First-principles data

C16H20FNO2 (P1) by r²SCAN+rVV10 → hole eff. mass (6° from a) 16 m₀
Au3ScO6 (P-1), electrons by HSE06+SOC → 900 K Seebeck coefficient when doped to 1e+18 carriers per cubic centimeter -801 μV K⁻¹, 900 K Seebeck coefficient when doped to 1e+19 carriers per cubic centimeter -603 μV K⁻¹, 900 K Seebeck coefficient when doped to 1e+20 carriers per cubic centimeter -404 μV K⁻¹, 900 K Seebeck coefficient when doped to 1e+21 carriers per cubic centimeter -206 μV K⁻¹
RuPSe (P21/c), (100) surface, ending in Se over Ru, from the bulk band edges by DFT-r2SCAN → E_vac − E_CBM 4.7 eV
PdGeS4 (P2/m) by PBEsol+DMFT → max. long-lived d moment (PM state) 0.000 μ_B, max. instantaneous d moment 0.994 μ_B
Eu3NbN4 (Fmm2) by DFT-HSE06 → computed bandgap Eg for a single spin orientation 2.98 eV
Cu(111)/Ca-terminated CaSnO3(010) (orthorhombic perovskite structure) by r²SCAN+rVV10 with HSE06 band edges → n-type SBH 0.748 eV
Sn(100)/Si-terminated RuSi(111) (caesium chloride structure) by r²SCAN+rVV10 → work of interfacial separation per unit area 1.49 J m⁻², adhesion energy Wad (capped at twice the metal's surface energy) 1.19 J m⁻², contact angle (CA) 0 degrees, vertical distance across the interface 2.29 Å
ScAuGe (F-43m), -0.8% uniaxial deformation along [111] by r²SCANh → computed direct band gap 1.333 eV
LaAlH6 (R-3m), negative charge carriers (e⁻) by HSE06+SOC → peak thermoelectric power factor per relaxation time at room temperature for a thermopower magnitude of 100 μV/K or more 15 ×10¹⁰ W/(m K² s), peak thermoelectric power factor per relaxation time at 600 K for a thermopower magnitude of 100 μV/K or more 55 ×10¹⁰ W/(m K² s)
cubic rubidium magnesium fluoride by DFT-r2SCAN → phonon free energy Fph(50 K) 46 meV atom⁻¹, phonon free energy Fph(100 K) 45 meV atom⁻¹, phonon free energy Fph(200 K) 33 meV atom⁻¹, phonon free energy Fph(298 K) 11 meV atom⁻¹, phonon free energy Fph(600 K) -94 meV atom⁻¹, phonon free energy Fph(1000 K) -291 meV atom⁻¹
(0001)-oriented Mn3Cr2Te8 surface (P-3m1), a half layer of Cr termination above 3 Te by r²SCAN+rVV10 → surface energy γ 0.5 J m⁻²
LaIn6Sn (Cmmm) by DFT-r2SCAN → N_5d(EF) of La in states/(eV·La atom) 0.67, N_4f(EF) of La in states/(eV·La atom) 0.16, N_5s(EF) of In in states/(eV·In atom) 0.10, N_5p(EF) of In in states/(eV·In atom) 0.34, N_5s(EF) of Sn in states/(eV·Sn atom) 0.083, N_5p(EF) of Sn in states/(eV·Sn atom) 0.40
PbPuCl6 (R-3) by r²SCAN+rVV10 shifted to the HSE06 gap → computed blueshift of the absorption onset from the bandgap 0.24 eV, absorption threshold for vertical transitions at α = 10 μm⁻¹ 3.58 eV, coefficient of direct absorption for 589 nm light 0.00 per μm, limiting efficiency of a 0.5-micrometre-thick solar cell based on the direct absorption spectrum 14.0 %
(101)-oriented rubidium perrhenate surface (I4_1/a), O termination above O, Re and O by DFT-r2SCAN → outward relaxation of surface O atoms relative to the slab center -0.16 Å
Ca2Ir4ZnGe3 (P-4m2) by DFT-r2SCAN → rigidity modulus 47.2 GPa, Young's modulus of elasticity 128 GPa, lateral contraction ratio ν 0.36, ρ 10.5 g/cm3, bulk modulus of elasticity 147 GPa, universal anisotropy index A^U 0.20
zinc pyroarsenate (C2/c) by DFT-r2SCAN → electron effective mass 0.34 m₀
Na4H3F (I4/mmm) by DFT-r2SCAN (remark: without LO-TO splitting) → ω_max(Γ) 859 cm⁻¹
Ge5SbTe4 (I4/mmm) by r²SCAN+rVV10 → ρλ along the worst axis 36.3 ×10⁻¹⁶ Ω m²
L12 VCo3 by DFT-HSE06 → lowest optical-branch frequency at the BZ center (negative for an imaginary mode) 211.2 cm⁻¹
romarchite (tin monoxide), neutral Sn vacancy (V(Sn)), Sn-rich conditions by r²SCAN+rVV10 → unrelaxed formation energy E_f 3.20 eV, ΔM_tot 0.0 μ_B
amorphous Te0.34Sb0.3Se0.19Ge0.17 by r²SCAN+rVV10 (remark: a learned potential made the glass) → constant-volume specific heat (harmonic approximation, 100 K) 0.186 J/g·K, constant-volume specific heat (harmonic approximation, 150 K) 0.209 J/g·K, constant-volume specific heat (harmonic approximation, 200 K) 0.218 J/g·K, constant-volume specific heat (harmonic approximation, 250 K) 0.223 J/g·K, constant-volume specific heat (harmonic approximation, 300 K) 0.226 J/g·K, constant-volume specific heat (harmonic approximation, 400 K) 0.229 J/g·K
Cs2SnI5Cl (I4mm) by r²SCAN+rVV10 → effective mass of holes in the a–b plane 0.69 m₀, c-axis hole effective mass 21 m₀
LaAu3Zn2 (Cmcm) by DFT-r2SCAN → CIELAB lightness L* 81, a* -1, CIELAB b* 5, C* (CIELAB color) 6
Ag2TiF6 (P42/mnm), F vacancy, site 4f at 0.25 0.25 0 by DFT-HSE06 → E(+1/0) - E_VBM 3.17 eV, E_CBM - E(+1/0) 1.05 eV, E(0/−1) - E_VBM 3.29 eV, E_CBM - E(0/−1) 0.93 eV
P63/mmc Nb4AlC3(0001) on Fm-3m MnSe(100) by r²SCAN+rVV10 with HSE06 band edges (remark: this method failed a lab check: a barrier's change between two metals on one substrate) → n-type SBH 0.66 eV, p-type SBH 1.54 eV
Ba2GaSn4 (P2_1/m) by DFT-r2SCAN → density of states at the Fermi level 0.27 per eV per atom
CaTa2O3(PO4)2 (C2/c) by DFT-r2SCAN → high-frequency edge of the phonon DOS 1214 cm⁻¹, frequency of the highest longitudinal optical (LO) mode at the Γ point 1213 cm⁻¹, arithmetic mean of the phonon frequencies 459 cm⁻¹, Debye temperature from the first moment of the phonon density of states 880 K, largest phonon band gap 70 cm⁻¹, ZPE 85.3 meV atom⁻¹
ZnIn4P4S (R3m) by DFT-r2SCAN → ordinary refractive index 2.961, refractive index for light polarized along the c axis 2.924
Bi6O8Se (R-3), lattice fixed to that of Bi6O8S by HLE16 → computed band gap 2.6 eV
Ba2TiSe2S2 (I4/mmm) by HSE06+SOC → intrinsic electron or hole concentration at room temperature 1.6e+16 cm⁻³, intrinsic electron or hole concentration at 600 K 1.5e+18 cm⁻³, intrinsic electron or hole concentration at 900 K 9.5e+18 cm⁻³
NiGa2VO6 (C2/c) by r²SCAN+U → ⟨q_Bader⟩(Ni) 1.35 e, ⟨q_Bader⟩(Ga) 1.95 e, ⟨q_Bader⟩(V) 2.26 e, ⟨q_Bader⟩(O) -1.25 e
Ca2Pt5Ge3 (Ibam) by DFT-r2SCAN → CIELAB lightness L* 76, a* 3, CIELAB b* 5, C* (CIELAB color) 6